First-principles data

Zr2Ge [I4/mcm] by HSE06 → conventional cell volume 238.7 Å³, number of atoms in the cell 12
fluorite-type PtSn2 [Fm-3m] by rSCAN → conventional cell volume 272.1 Å³, number of atoms in the cell 12, volume per atom 22.67 Å³
La2O3 [R-3c] by r²SCAN → conventional cell volume (hexagonal axes) 527.0 Å³, number of formula units Z 6
Ra2AgF6 [Cmce] by r²SCAN → conventional cell volume 624.2 Å³, number of formula units Z 4
SrCu2O2 [I4_1/amd] by vdW-DF2 → conventional cell volume 323.1 Å³, number of atoms in the cell 20, volume per atom 16.16 Å³
TaO(PO4) [P4/n] by r²SCAN → conventional cell volume 165.9 Å³, number of formula units Z 2
C18H26K2N2O4S4 [P-1] by r2SCAN+rVV10 → conventional cell volume 576.2 Å³, number of atoms in the cell 56, volume per atom 10.29 Å³
Ba2Fe3O7 [R3m] by r2SCAN+U → conventional cell volume (hexagonal axes, Z = 6) 1346 Å³
Co9Al2Ga [Immm] by PBEsol → conventional cell volume 264.0 Å³, number of formula units Z 2
Rb2PBr5 [I4mm] by BLYP+D3(BJ) → conventional cell volume (Z = 2) 550.7 Å³
LaY3Pd12 [P4/mmm] by r²SCAN → conventional cell volume (16 atoms) 280.0 Å³
LaMnGeF [P4/nmm] by r2SCAN+rVV10 → conventional cell volume 147.8 Å³, number of atoms in the cell 8
Li2Fe3Ni9P7 [P-6] by PBEsol → conventional cell volume 237.9 Å³, number of formula units Z 1
Sr2Ag2Al [Immm] by TM → conventional cell volume 264.7 Å³, number of atoms in the cell 10, volume per atom 26.47 Å³
CaCoRuGe2 [C2] by SevenNet-0 (machine-learned potential) → conventional cell volume (30 atoms) 527.9 Å³, volume per atom 17.60 Å³
SiC [P-6m2] by r²SCAN → conventional cell volume 43.78 Å³, number of formula units Z 2
Nb2Si [P6_3/mmc] by vdW-DF3-opt2 → conventional cell volume (Z = 2) 97.14 Å³, volume per atom 16.19 Å³
PtRhCu10 [C2/m] by r2SCAN+D3(BJ)-ATM → conventional cell volume (24 atoms) 286.2 Å³, volume per atom 11.93 Å³
Pd3B7O13Br [R3] by r²SCAN → conventional cell volume (hexagonal axes, 144 atoms) 1384 Å³, volume per atom 9.610 Å³
Na2Zn2GeSn [P-6m2] by PET-OMat-S (machine-learned potential) → conventional cell volume 126.9 Å³, number of formula units Z 1
hexagonal Y(OH)3 [P63/m] by r²SCAN → conventional cell volume (Z = 2) 120.7 Å³
HfTa2O7 [Aem2] by PBE → conventional cell volume 416.4 Å³, number of atoms in the cell 40
Pt2GaSb [Pmn2_1] by PET-MAD-S 1.6 (machine-learned potential) → conventional cell volume 143.6 Å³, number of atoms in the cell 8, volume per atom 17.96 Å³
Ni [Fm-3m] by LDA → conventional cell volume 40.27 Å³, number of atoms in the cell 4